Computed values

Stillinger-Weber (force field) predicts that Cd4HgTe5 (R3m) has a cell volume V (hexagonal axes, 30 atoms) of 1018 Å³ and a volume per atom of 33.93 Å³.
rev-vdW-DF2 predicts that LaAuBi2 (P4/nmm) has a volume of the unit cell (8 atoms) of 222.4 Å³.
r2SCAN+D4 gives CuBSSe (I212121) a cell volume V (Z = 4) of 243.6 Å³.
DFT-r2SCAN gives Ag1 Li3 O3 (No. 136) a unit cell volume (28 atoms) of 293.2 Å³.